Simulation summary

ordered Ge0.25Si0.75 (R-3), under uniaxial strain of +1% in the [0001] direction, other dimensions fixed | Tersoff (force field) | energy relative to the unstrained structure 0.872 meV atom⁻¹ | uniaxial stress σ (positive in tension) 1.466 GPa